First-principles data

formula & space group & system & functional & remark & result \\
\hline
PtCrGeO$_6$ & P4$_2$nm, No. 102 & - & r²SCAN shifted to the HSE06 gap & - & refractive index at long wavelengths 3.15; electronic permittivity 9.95; refractive index at 589 nm 1.46; birefringence at long wavelengths 0.015; birefringence at 589 nm 1.141; onset of direct absorption at 1 per μm 1.57 eV \\
Y$_2$Mn$_7$B$_3$ & P6/mmm, No. 191 & - & r²SCAN with spin–orbit coupling & - & magnetic anisotropy constant -1.68 MJ/m³; magnetic anisotropy energy -0.24 meV per magnetic atom; spin magnetisation 0.77 T \\
Al$_3$InS$_6$ & Cm, No. 8 & (001) biaxial strain, ε = +2% & GGA-PBEsol & - & energy relative to the unstrained cell 4.279 meV/atom; mean in-plane stress, positive in tension 1.328 GPa \\
Ba$_3$Sc$_2$O$_5$Se & P4/mmm, No. 123 & temperature: 600 K & r2SCAN meta-GGA & - & lattice thermal conductivity (a) 2.4 W/(m K); lattice thermal conductivity (b) 2.4 W/(m K); lattice thermal conductivity (c) 0.94 W/(m K) \\
SmAuAs$_2$ & Pnma, No. 62 & - & r2SCAN meta-GGA & - & unscreened plasma energy of free electrons 2.36 eV; least unscreened plasma energy over polarisations 1.07 eV; lowest plasmon 14.80 eV; sunlight absorbed by an opaque piece 50 %; daylight through a 10 nm film 20 %; width of hyperbolic range 0.02 eV \\
Y3Ni6In2 & Im-3m & - & PBEsol+DMFT at 600 K with a fixed double counting & - & magnetic ions' share of the states at the poorer edge of the gap by DMFT, taken as 0 if there is no gap or a wide band sets it 0.00 % \\
cubic TaC (100)/monoclinic ScTaO$_4$ (010) & - & - & r²SCAN+rVV10 & - & shortest distance across 2.18 Å; interface dipole 0.47 eV \\
Mg$_3$WP$_3$ & Cmcm, No. 63 & - & GGA-PBEsol & - & lowest optical phonon at the zone centre (negative if imaginary) -32.78 cm⁻¹ \\
Y$_6$ZnIn$_5$ & Cmmm, No. 65 & - & r2SCAN meta-GGA & - & theoretical band gap 0.0 eV \\
Ni$_2$PaTeO$_8$ & Cmmm, No. 65 & - & r²SCAN+U & - & mean Bader charge (Ni) 1.44 e; mean Bader charge (Pa) 3.01 e; mean Bader charge (Te) 3.45 e; mean Bader charge (O) -1.17 e \\
P-3m1 Ag2F(10-10) on P4mm BaTiO3(100) & - & - & r²SCAN+rVV10 with HSE06 band edges & this method failed a lab check: a barrier's change between two metals on one substrate & electron barrier 0.59 eV; hole barrier 2.69 eV \\
MnAu5 & Cmmm & - & GGA-PBEsol & - & energy of formation 0.0 eV per atom \\
NpBrCl$_2$ & Cc, No. 9 & - & r²SCAN+U & - & theoretical band gap 2.5 eV \\
MgPd$_5$In$_4$ & P4/mmm, No. 123 & - & r2SCAN meta-GGA & metallic, and in good metals electrons carry most of the heat & bulk over shear modulus 3.65; longitudinal sound speed 4.19 km/s; transverse sound speed 1.88 km/s; mean sound speed 2.12 km/s; Debye temperature 244 K; minimum lattice thermal conductivity 0.66 W/(m K) \\
Ca$_6$N$_3$HBr$_2$ & P$\bar{3}$m1, No. 164 & - & r2SCAN meta-GGA & - & mean electron mass 1.30 electron masses \\
Na$_2$Lu$_2$SO$_3$ & C2, No. 5 & - & HSE06 hybrid DFT & doubtful: the cell's symmetry or starting geometry may have kept it from a lower structure & volume 16 Å³ per atom \\
Na$_5$SiP$_3$ & P2$_1$/c, No. 14 & - & r²SCAN shifted to the HSE06 gap & - & refractive index at long wavelengths 2.54; electronic permittivity 6.43; refractive index at 589 nm 2.90; birefringence at long wavelengths 0.071; birefringence at 589 nm 0.194; onset of direct absorption at 1 per μm 2.18 eV \\
SrNiAl$_4$ & Pmma, No. 51 & - & r2SCAN meta-GGA & - & states at the Fermi level per eV per atom of its element (Sr 4d) 0.30; states at the Fermi level per eV per atom of its element (Ni 3d) 0.27; states at the Fermi level per eV per atom of its element (Al 3p) 0.18 \\
Y$_3$RhAg$_2$In$_3$ & P$\bar{6}$2m, No. 189 & - & r2SCAN meta-GGA & - & unscreened plasma energy of free electrons 3.54 eV; least unscreened plasma energy over polarisations 2.75 eV; lowest plasmon 12.34 eV; sunlight absorbed by an opaque piece 46 %; daylight through a 10 nm film 27 %; width of hyperbolic range 0.00 eV \\
Y2MgZn2 & Cmmm & - & r2SCAN meta-GGA & - & interband ε2 (0.5 eV) 60; interband ε2 (0.75 eV) 34; interband ε2 (1 eV) 22; interband ε2 (1.25 eV) 17; interband ε2 (1.5 eV) 18; interband ε2 (2 eV) 14 \\
Ruddlesden–Popper Sr3Ti2O7 & I4/mmm & Sr vacancy, site 4e at 0 0 0.18, in the growth that favours it most & r²SCAN with HSE06 band edges & - & formation energy with Fermi level in mid gap 1.70 eV \\
YPtAg$_2$ & I4/mmm, No. 139 & - & GGA-PBEsol & - & density of states within about 0.2 eV of the Fermi level 0.311 states/eV per atom; mean Fermi velocity 6.230 10⁵ m/s; shear modulus (Hill average) 38.87 GPa; Young's modulus (Hill average) 105.4 GPa; elastic constant C11 165.5 GPa; elastic constant C12 128.1 GPa \\
Na$_2$UNbO$_6$ & P4mm, No. 99 & - & r²SCAN+U & - & mean electron mass 4.50 electron masses \\
FeAlF$_5$ & Immm, No. 71 & - & r²SCAN+U and HSE06 & - & strongest infrared line 628 cm-1; strongest infrared line's intensity 635 km/mol; total infrared intensity 2283 km/mol; highest polar longitudinal frequency 787 cm-1 \\